Calculated properties

* K2H4CoS2O10 (#2): LDA+U unit cell volume (19 atoms) 203.7 Å³
* Rb5PTe (#123): r2SCAN+rVV10 unit cell volume (7 atoms) 288.7 Å³, volume per atom 41.24 Å³
* HfTaSe3Te (#6): r2SCAN+rVV10 unit cell volume 296.5 Å³, number of atoms in the cell 12
* SrCa3Po4 (#221): vdW-DF-C09 unit cell volume 280.1 Å³, number of formula units Z 1, volume per atom 35.01 Å³
* Cs2AgIrF6 (#225): r2SCAN meta-GGA unit cell volume 704.0 Å³, number of formula units Z 4
* K2Te3O7 (#2): r2SCAN meta-GGA unit cell volume (24 atoms) 456.7 Å³
* NbW (#221): r2SCAN meta-GGA unit cell volume 33.66 Å³, number of atoms in the cell 2
* MnFeCo20Pt2 (#38): SevenNet-0 (machine-learned potential) unit cell volume 547.3 Å³, number of formula units Z 2, volume per atom 11.40 Å³
* CsBaAsSe4 (Pnma): r2SCAN+rVV10 unit cell volume (28 atoms) 916.2 Å³, volume per atom 32.72 Å³
* La6Ag5Sn (Immm): r2SCAN meta-GGA unit cell volume 681.4 Å³, number of formula units Z 2, volume per atom 28.39 Å³
* Ru2VO6 (#136): HSE06 hybrid DFT unit cell volume (Z = 2) 179.7 Å³
* Ta5Cr4 (#139): r2SCAN meta-GGA unit cell volume 271.6 Å³, number of atoms in the cell 18
* HfCoAs (Pnma): r2SCAN meta-GGA unit cell volume 175.7 Å³, number of formula units Z 4
* Mg2Hg2S3Te (R3m): vdW-DF-C09 unit cell volume (hexagonal axes) 630.2 Å³, number of formula units Z 3
* Ga7P3Sb4 (#44): PBEsol+D3(BJ) unit cell volume 683.3 Å³, number of atoms in the cell 28
* HfZrAl2 (#160): r2SCAN meta-GGA unit cell volume (hexagonal axes, 60 atoms) 1129 Å³, volume per atom 18.82 Å³
* NbPt2Zn (P4/mmm): r2SCAN meta-GGA unit cell volume (4 atoms) 60.64 Å³
* Nd3CuGeS7 (#173): r2SCAN meta-GGA unit cell volume 526.3 Å³, number of atoms in the cell 24
* δ-Ni2Al3 (#164): r2SCAN meta-GGA unit cell volume 67.58 Å³, number of atoms in the cell 5
* Ta3NbW5 (#44): r2SCAN meta-GGA unit cell volume (Z = 2) 300.6 Å³
* CuIn4 (#12): GGA-PBEsol unit cell volume (Z = 2) 223.6 Å³, volume per atom 22.36 Å³
* K3TaNbSbO9 (Amm2): MACE-MPA-0 (machine-learned potential) unit cell volume (30 atoms) 394.0 Å³
* HoPdSn (Pnma): r2SCAN meta-GGA unit cell volume (12 atoms) 260.2 Å³, volume per atom 21.68 Å³
* CrFe5Ir6 (#71): r2SCAN meta-GGA unit cell volume 321.6 Å³, number of formula units Z 2
* BaIn4GeSi2 (#123): r2SCAN meta-GGA unit cell volume 208.9 Å³, number of atoms in the cell 8, volume per atom 26.11 Å³
* Zn(OH)2 (zinc hydroxide) (#19): r2SCAN meta-GGA unit cell volume (Z = 4) 207.8 Å³, volume per atom 10.39 Å³
* NiAs-type BaO (P63/mmc): rigid-ion Morse (force field) unit cell volume 83.55 Å³, number of atoms in the cell 4
* NaAlGeO4 (#7): r2SCAN meta-GGA unit cell volume (Z = 2) 196.3 Å³
* Mg7V (#225): GGA-PBE (remark: not the ground state) unit cell volume 691.5 Å³, number of formula units Z 4
* Cu2Ni2O5 (#2): r2SCAN+U unit cell volume 174.2 Å³, number of atoms in the cell 18, volume per atom 9.680 Å³
* AgSnBi (I4mm): DFT-LDA unit cell volume 143.5 Å³, number of formula units Z 2, volume per atom 23.92 Å³
* NbPSe (#71): HSE06 hybrid DFT unit cell volume 206.4 Å³, number of atoms in the cell 12